Q: What does r²SCAN+rVV10 give for AlTe (C2/m)?
A: The conventional cell volume (Z = 12) is 755.8 Å³ and the volume per atom is 31.49 Å³.

Task: estimate the r2SCAN result for CaBiGa2O6 (R3, No. 146).
Answer: conventional cell volume (hexagonal axes) 346.8 Å³ and number of atoms in the cell 30

Task: estimate the PET-OMat-S (machine-learned potential) result for Au4AgCuAl2 (R-3m).
Answer: volume of the conventional unit cell (hexagonal axes) 392.1 Å³, number of atoms in the cell 24 and volume per atom 16.34 Å³

Q: What does PET-OMat-S (machine-learned potential) give for HfSn2GeO8 (Cmm2, No. 35)?
A: The cell volume V (Z = 2) is 285.9 Å³.

Q: What does r²SCAN+rVV10+SOC give for TiSnSi8C10 (R3m, No. 160)?
A: The volume of the unit cell (hexagonal axes, 60 atoms) is 666.3 Å³ and the volume per atom is 11.10 Å³.

Task: estimate the rigid-ion Morse (force field) result for ZrSiO4 (P63mc, No. 186).
Answer: cell volume 292.5 Å³ and number of formula units Z 2

Task: estimate the r²SCAN+U result for Cu5CoSc6O13 (P3m1).
Answer: unit cell volume 310.2 Å³ and number of atoms in the cell 25

Q: What does r2SCAN give for La2Sn2SiO9 (C2/m, No. 12)?
A: The conventional cell volume (56 atoms) is 751.0 Å³ and the volume per atom is 13.41 Å³.

Task: estimate the PBE+D3(BJ) result for Sr2InSbO6 (P4/mmm, No. 123).
Answer: unit-cell volume (Z = 1) 142.4 Å³ and volume per atom 14.24 Å³

Q: What does MACE-MPA-0+D3(BJ) (machine-learned potential) give for CS2 (R-3c) (remark: doubtful: it relaxed to a cell whose proportions differ from the given one's by over 8%)?
A: The volume of the conventional unit cell (hexagonal axes, 72 atoms) is 1877 Å³.

Q: What does PBEsol give for AgAlS2 (P3m1, No. 156)?
A: The volume of the unit cell (Z = 1) is 71.44 Å³ and the volume per atom is 17.86 Å³.

Task: estimate the rVV10 result for V2SSe2Te (P3m1).
Answer: unit cell volume 129.6 Å³ and number of formula units Z 1

Task: estimate the PBEsol result for YPO2S (P3m1).
Answer: cell volume 74.72 Å³ and number of formula units Z 1

Q: What does r2SCAN give for Au2Ga2TeS3 (C2)?
A: The unit cell volume is 374.7 Å³ and the number of formula units Z is 2.

Q: What does SevenNet-0 (machine-learned potential) give for MnTe (P42/mnm, No. 136) (remark: not the ground state)?
A: The unit-cell volume (Z = 4) is 269.1 Å³.

Q: What does r2SCAN give for MgGa2GeN4 (I-42m, No. 121)?
A: The unit cell volume (Z = 2) is 185.1 Å³ and the volume per atom is 11.57 Å³.